Computed values

Q: What does DFT (r2SCAN) give for a dilute Cu dopant in ε-dititanium nitride (remark: it replaces N)?
A: The heat of solution at saturation is 2.93 eV and the change of volume is 16.2 Å³ per solute atom.

Q: What does DFT (r2SCAN) give for a dilute Ti dopant in NiAs-type AuSn (remark: it replaces Au)?
A: The heat of solution at saturation is 0.86 eV and the change of volume is -3.3 Å³ per solute atom.

Task: estimate the DFT (r2SCAN) result for a dilute Sn dopant in D0a Cu<sub>3</sub>Al (remark: it replaces Al).
Answer: heat of solution at saturation 0.51 eV and change of volume 8.1 Å³ per solute atom

Q: What does DFT (r2SCAN) give for a dilute Sn solute in Ti3AlC in Pm-3m (remark: it replaces Al)?
A: The heat of solution at saturation is 0.20 eV, the change of volume is 3.0 Å³ per solute atom and the strongest binding with a neighbouring vacancy is 0.30 eV.

Q: What does DFT (r2SCAN) give for a dilute Ge dopant in L10 platinum manganese (remark: it replaces Mn)?
A: The heat of solution at saturation is 1.00 eV and the change of volume is 2.2 Å³ per solute atom.

Task: estimate the DFT (r2SCAN) result for a dilute Te dopant in D019 Mn<sub>3</sub>Sn (remark: it replaces Sn).
Answer: heat of solution at saturation 1.36 eV and change of volume 2.1 Å³ per solute atom

Q: What does DFT (r2SCAN) give for a dilute As dopant in dihafnium silicide in I4/mcm (remark: it replaces Si)?
A: The heat of solution at saturation is -0.12 eV and the change of volume is 0.8 Å³ per solute atom.

Task: estimate the DFT (r2SCAN) result for a dilute Si dopant in Y<sub>5</sub>Pd<sub>2</sub>In<sub>4</sub> in Pbam (remark: it replaces In).
Answer: heat of solution at saturation 0.71 eV and change of volume -9.0 Å³ per solute atom